Q: What does rVV10 give for MoTlOCl<sub>4</sub> (space group No. 5) ((100) in-plane biaxial strain of +1.5%)?
A: The lowest Γ-point phonon frequency excluding acoustic modes (imaginary reported as negative) is 28.51 1/cm.

Q: What does r²SCAN+rVV10 with HSE06 band edges give for an Ag monovacancy (V<sub>Ag</sub>) in Ag<sub>2</sub>HgGeTe<sub>2</sub>S<sub>2</sub> (space group No. 5) (defect formation energy minimized over growth conditions)?
A: The formation energy with the Fermi level at midgap is 0.28 eV.